Formula & Symmetry & Method & Remark & Result \\
\hline
In$_{2}$PAs & R3m & DFT-PBE & - & volume of the conventional unit cell (hexagonal axes) 335.6 Å³; number of atoms in the cell 12 \\
Fe$_{3}$Sc$_{5}$O$_{12}$ & P$\bar{6}$m2 & DFT-r2SCAN & - & volume of the conventional unit cell 229.2 Å³; number of atoms in the cell 20; volume per atom 11.46 Å³ \\
BaCu$_{2}$As$_{2}$ & I4/mmm & PET-OMat-S (machine-learned potential) & - & volume of the conventional unit cell 210.4 Å³; number of atoms in the cell 10 \\
SrSn$_{2}$As$_{2}$ & C2/m & vdW-DF-cx & - & volume of the conventional unit cell 274.3 Å³; number of formula units Z 2 \\
WHfMo₂S₅Se₃ & Pm & GFN1-xTB (tight binding) & doubtful: it relaxed to a cell whose proportions differ from the given one's by over 8% & volume of the conventional unit cell 231.1 Å³; number of atoms in the cell 12 \\
Nb3IrPt2 & P4/mmm & DFT-PBEsol & - & volume of the conventional unit cell (Z = 1) 94.61 Å³ \\
TiSe$_{2}$S & P2$_{1}$/m & rev-vdW-DF2 & - & volume of the conventional unit cell (8 atoms) 162.2 Å³ \\
Cs3CoF6 & Fm-3m & DFT-r2SCAN & not the ground state & volume of the conventional unit cell 835.7 Å³; number of atoms in the cell 40; volume per atom 20.89 Å³ \\
hcp Mg & P63/mmc & DFT-r2SCAN & - & volume of the conventional unit cell 45.11 Å³; number of atoms in the cell 2 \\
NaNi$_{2}$O$_{4}$ & P2$_{1}$/m & r2SCAN+U & - & volume of the conventional unit cell (Z = 2) 153.2 Å³; volume per atom 10.94 Å³ \\
NaCoF$_{3}$ & Cmcm & r2SCAN+U & - & volume of the conventional unit cell (20 atoms) 227.8 Å³ \\
Ac$_{2}$Lu$_{2}$Te$_{5}$S & Cm & DFT-HSE06 & - & volume of the conventional unit cell 657.6 Å³; number of formula units Z 2 \\
Ta$_{2}$Ir$_{2}$InSb & I$\bar{4}$2d & DFT-PBE & - & volume of the conventional unit cell (Z = 4) 483.8 Å³ \\
TiNb$_{2}$Ge$_{6}$ & C222 & DFT-HSE06 & - & volume of the conventional unit cell 285.0 Å³; number of atoms in the cell 18; volume per atom 15.83 Å³ \\
ZrAgZn$_{2}$ & P4/mmm & DFT-r2SCAN & - & volume of the conventional unit cell (Z = 1) 67.60 Å³ \\
Cu$_{5}$Ge$_{2}$ & R$\bar{3}$m & MACE-MPA-0 (machine-learned potential) & - & volume of the conventional unit cell (hexagonal axes) 294.9 Å³; number of atoms in the cell 21 \\